Simulation summary

When CaF$_2$ (#62) is calculated with MS-PBEl, the volume of the conventional unit cell (Z = 4) is 157.5 Å³.
When calcite-type NaNO$_3$ is calculated with hybrid DFT (HSE06), the conventional cell volume (hexagonal axes, Z = 6) is 379.8 Å³.
We ran DFT (r2SCAN) on Ta$_2$Te$_3$ (#12) and found that its volume of the unit cell is 553.4 Å³, its number of formula units Z is 4 and its volume per atom is 27.67 Å³.
When KHS (#11) is calculated with DFT (LDA) (remark: doubtful: it relaxed to a cell whose proportions differ from the given one's by over 8%), the volume of the unit cell is 123.4 Å³ and the number of formula units Z is 2.
When KMg$_2$Cd$_2$P$_3$ (#166) is calculated with MACE-MPA-0 (machine-learned potential), the unit cell volume (hexagonal axes, 24 atoms) is 574.9 Å³.
We ran DFT (r2SCAN) on YSc6InN8 (Cmmm) and found that its volume of the conventional unit cell is 382.9 Å³ and its number of formula units Z is 2.
When V2NbFe (P4/mmm) is calculated with DFT-PBEsol, the volume of the conventional unit cell is 53.57 Å³ and the number of atoms in the cell is 4.
We ran optB86b-vdW on ZnO and found that its volume of the unit cell is 48.08 Å³ and its number of atoms in the cell is 4.